First-principles data

## NaRbHI (P4mm)
revPBE results
unit cell volume: 150.9 Å³
number of formula units Z: 1
volume per atom: 37.73 Å³

## alpha-ThSi2-type LaSi₂ (I4₁/amd)
PBE results
volume of the conventional unit cell (Z = 4): 261.3 Å³

## Si2Ge (P63/mmc)
PBE results
volume of the unit cell (Z = 2): 99.51 Å³

## BaSr2ZnSi2O8 (P-3m1)
r2SCAN+rVV10 results
volume of the conventional unit cell: 182.4 Å³
number of formula units Z: 1

## Fe3CoMn2 (P3m1)
PET-OMat-S (machine-learned potential) results
cell volume: 61.96 Å³
number of formula units Z: 1
volume per atom: 10.33 Å³

## AcAsSe (P4/nmm)
r2SCAN+rVV10 results
unit cell volume (6 atoms): 165.1 Å³

## MoWCd₂N₄ (P6̄m2)
r2SCAN results
volume of the conventional unit cell: 91.15 Å³
number of formula units Z: 1

## Hg3Zn3S4Te2 (Cm)
PBEsol results
unit cell volume (Z = 2): 601.8 Å³
volume per atom: 25.08 Å³

## Zn₃CuPt₂ (P3̄m1)
r2SCAN results
unit-cell volume (12 atoms): 164.4 Å³

## PbHg2ZnTe4 (Pmm2)
PBEsol+D3 results
unit cell volume (8 atoms): 278.4 Å³

## KBaZnFeO4 (P-1)
r2SCAN results
unit cell volume (64 atoms): 1009 Å³

## SnRuBa₂O₆ (Fm3̄m)
MACE-MPA-0 (machine-learned potential) results
unit cell volume: 568.7 Å³
number of formula units Z: 4

## AlNiMoTa (F4̄3m)
PET-OMat-S (machine-learned potential) results
volume of the conventional unit cell: 238.5 Å³
number of atoms in the cell: 16

## PaCa₂Tl₃Se₆ (C2/m)
r2SCAN+rVV10 results
cell volume V (Z = 2): 698.4 Å³
volume per atom: 29.10 Å³

## Cu₂Pd₆Ca₃Ba (R3m)
HSE06 results
volume of the unit cell (hexagonal axes): 697.2 Å³
number of formula units Z: 3

## Cu₄Ge₂TeSSe₄ (Cm)
PET-OMat-S (machine-learned potential) results
unit-cell volume: 1080 Å³
number of formula units Z: 4

## ZnIr₃V₂ (P4/mmm)
vdW-DF2 results
volume of the unit cell (6 atoms): 90.84 Å³
volume per atom: 15.14 Å³

## Na₂GeSeTe (P2₁/m)
r2SCAN results
unit-cell volume (Z = 2): 292.3 Å³

## GdIn2O4 (P-3m1)
r2SCAN results
unit cell volume: 1151 Å³
number of atoms in the cell: 77

## AuTaTi (P4/nmm)
PBEsol results
cell volume V: 100.9 Å³
number of atoms in the cell: 6
volume per atom: 16.81 Å³

## orthorhombic TaLaO₄
PBE results
unit cell volume (24 atoms): 337.1 Å³

## TiNaAs (P4/nmm)
PET-OMat-S (machine-learned potential) results
cell volume (Z = 2): 128.3 Å³
volume per atom: 21.38 Å³

## SnCoF₆ (R3̄)
HSEsol results
cell volume (hexagonal axes): 331.1 Å³
number of formula units Z: 3

## Mo₁₅WCa₈O₃₂ (C2)
r2SCAN+U results
conventional cell volume: 1528 Å³
number of atoms in the cell: 112